DFT results

CaCo2 (space group Fd-3m) by r²SCAN -> energy above hull 181 meV/atom, cohesive energy 3.66 eV/atom, states at Fermi level 0.70 per eV per atom, unenhanced Sommerfeld coefficient 4.98 mJ/(mol K²), density 5.59 g/cm³
tetragonal HfZr4C4 (space group I4/m) by r²SCAN -> energy above hull 36 meV/atom, cohesive energy 7.56 eV/atom, states at Fermi level 0.24 per eV per atom, unenhanced Sommerfeld coefficient 5.04 mJ/(mol K²), density 7.54 g/cm³, formation energy with spin-orbit coupling -0.936 eV/atom
Fe14CoZn (space group Cmmm) by r²SCAN -> energy above hull 9 meV/atom, cohesive energy 4.50 eV/atom, states at Fermi level 0.54 per eV per atom, unenhanced Sommerfeld coefficient 20.5 mJ/(mol K²), density 8.01 g/cm³
tetragonal BaRu2Sn2B (space group P4/mmm) by r²SCAN -> energy above hull 86 meV/atom, cohesive energy 4.94 eV/atom, states at Fermi level 0.33 per eV per atom, unenhanced Sommerfeld coefficient 4.68 mJ/(mol K²), density 7.93 g/cm³, formation energy with spin-orbit coupling -0.381 eV/atom